First-principles data

- Au₅GeSb₄ (I4/mmm): r²SCAN interband ε2 at 3 eV 7.5, interband ε2 at 5 eV 3.3